Computed values

Calculations on BaPdGeSi₂ (I4mm, no. 107) with DFT (PBEsol) yield a cell volume (10 atoms) of 199.3 Å³ and a volume per atom of 19.93 Å³.
With r2SCAN meta-GGA, we obtain for AsP₄TaO₁₀ (Pc, no. 7) a cell volume (32 atoms) of 459.7 Å³.
Calculations on Hg2Zn5S5Se2 (R3m) with r2SCAN meta-GGA yield a cell volume (hexagonal axes, Z = 3) of 932.8 Å³.
Calculations on TiWCr₂ (Fm3̄m, no. 225) with r2SCAN meta-GGA yield a cell volume (16 atoms) of 222.2 Å³.
With PBE+D3(BJ), we obtain for HfTiI₈ (P2, no. 3) a cell volume (10 atoms) of 380.6 Å³.
With r²SCAN+rVV10, we obtain for MgHgSe₂ (Pmn2₁, no. 31) a cell volume of 219.4 Å³, a number of formula units Z of 2 and a volume per atom of 27.43 Å³.
With vdW-DF, we obtain for HfZr3O8 (P-4m2) a cell volume of 143.1 Å³ and a number of formula units Z of 1.
Calculations on FeIr₂Cu (C2/m, no. 12) with r2SCAN meta-GGA yield a cell volume (Z = 2) of 106.2 Å³.